Simulation summary

1. Sr6YGa(BO3)6 in R-3: HSE06 total spin moment per formula unit 0.00 μB
2. KInS2 in I4/mcm: HSE06+D3 total spin moment per formula unit 0.00 μB
3. Ba2GdTaO6 in Fm-3m: HSE06 total spin moment per formula unit 7.0 μB
4. CaUO2(SeO3)2 in P-1: HSE06+D3 total spin moment per formula unit 0.00 μB
5. TlAgS in P213: r²SCAN+rVV10 total spin moment per formula unit 0.00 μB
6. Pa5Hf in C2/m: r2SCAN total spin moment per formula unit 0.00 μB
7. Fe2InB2 in Cmmm: LDA (remark: not the ground state) total spin moment per formula unit 1.72 μB
8. Fe3At8 in C2/m: r²SCAN+rVV10 total spin moment per formula unit 0.00 μB
9. MnFeCu2Te4 in P-42m: WC (remark: not the ground state) total spin moment per formula unit 6.19 μB
10. Sr7RuBi2 in Cmc21: r²SCAN+rVV10 (remark: the magnetic order is undecided) total spin moment per formula unit 0.09 μB
11. MgGaGeN3 in P21: HSE06 total spin moment per formula unit 0.00 μB
12. Ti3MoRh in Cmcm: r2SCAN (remark: the magnetic order is undecided) total spin moment per formula unit 0.00 μB
13. NbReS3Se in P3m1: optB86b-vdW (remark: another spin order may be lower) total spin moment per formula unit 0.70 μB
14. CuMgCl4 in P21/c: r²SCAN+rVV10 total spin moment per formula unit 0.00 μB
15. CaY2H4 in R-3m: r2SCAN total spin moment per formula unit 1.20 μB
16. ZnVN2 in I-42d: r2SCAN total spin moment per formula unit 0.99 μB
17. CsMnBr3 in P63/mmc: optB86b-vdW (remark: in its own antiferromagnetic order) total spin moment per formula unit 0.00 μB
18. Hg2TeSe in Cmmm: r²SCAN+rVV10 total spin moment per formula unit 0.00 μB
19. Y3LuCo4C4 in I-42m: r2SCAN (remark: another spin order may be lower) total spin moment per formula unit 4.25 μB
20. SbAs3Se6 in P21/m: HSE06+D3 total spin moment per formula unit 0.00 μB
21. InMnO3 in P63/mmc: PW91 (remark: not the ground state) total spin moment per formula unit 3.95 μB
22. VMo3S7Te in P3m1: r²SCAN+D3(BJ) (remark: another spin order may be lower) total spin moment per formula unit 0.90 μB
23. AlTi3O6 in Pna21: r2SCAN total spin moment per formula unit 0.00 μB
24. Mn5Fe3 in Cmmm: PBEsol total spin moment per formula unit 0.00 μB
25. YbMn4Al8 in I4/mmm: r2SCAN total spin moment per formula unit 0.00 μB
26. orthorhombic CaCl2 in Pnnm: r²SCAN+rVV10 total spin moment per formula unit 0.00 μB
27. VFe4Si2 in P42/mnm: r2SCAN total spin moment per formula unit 9.07 μB
28. ZnIn2S4 in Cmc21: PBE total spin moment per formula unit 0.00 μB
29. YScAu2Si2 in P-6m2: r2SCAN total spin moment per formula unit 0.00 μB
30. RbKHg2F6 in Pmc21: r²SCAN+rVV10 total spin moment per formula unit 0.00 μB
31. AsFeO2S in Pmm2: optB88-vdW (remark: another spin order may be lower) total spin moment per formula unit 2.80 μB
32. IrCo6Pt5 in Cmmm: HSE06 (remark: another spin order may be lower) total spin moment per formula unit 15.29 μB